Simulation summary

r2SCAN+rVV10 gives the 121Sb Mössbauer spectrum of SbBr3 in Pnma a Sb isomer shift relative to InSb of -6.02 mm/s, a nuclear quadrupole coupling constant of antimony of 8.98 mm/s, a Sb-site V_zz of -20.5 ×10²¹ V/m² and a Sb-site field-gradient asymmetry parameter of 0.21.

r²SCAN gives the 121Sb Mössbauer spectrum of Ir5 Sb1 Sc2 in Pbam a Sb isomer shift relative to InSb of 3.29 mm/s, a nuclear quadrupole coupling constant of antimony of 3.70 mm/s, a Sb-site V_zz of -8.44 ×10²¹ V/m² and a Sb-site field-gradient asymmetry parameter of 0.61.

r²SCAN gives the 121Sb Mössbauer spectrum of O6 Pr1 Sb1 Sr2 in P21/c a Sb isomer shift relative to InSb of 8.15 mm/s, a nuclear quadrupole coupling constant of antimony of 0.57 mm/s, a Sb-site V_zz of 1.29 ×10²¹ V/m² and a Sb-site field-gradient asymmetry parameter of 0.98.

r²SCAN gives the 121Sb Mössbauer spectrum of Na1 S1 Sb1 Se1 in R3m a Sb isomer shift relative to InSb of -8.80 mm/s, a nuclear quadrupole coupling constant of antimony of -0.43 mm/s, a Sb-site V_zz of 0.99 ×10²¹ V/m² and a Sb-site field-gradient asymmetry parameter of 0.00.

r²SCAN predicts that the 121Sb Mössbauer spectrum of Nd1 O6 Sb1 Sr2 in P21/c has a Sb isomer shift relative to InSb of 8.18 mm/s, a nuclear quadrupole coupling constant of antimony of 0.52 mm/s, a Sb-site V_zz of 1.19 ×10²¹ V/m² and a Sb-site field-gradient asymmetry parameter of 0.98.

r2SCAN+rVV10 gives the 121Sb Mössbauer spectrum of Sb1 Se2 Sr4 in Cmcm a Sb isomer shift relative to InSb of 1.30 mm/s, a nuclear quadrupole coupling constant of antimony of 6.13 mm/s, a Sb-site V_zz of -14.0 ×10²¹ V/m² and a Sb-site field-gradient asymmetry parameter of 0.78.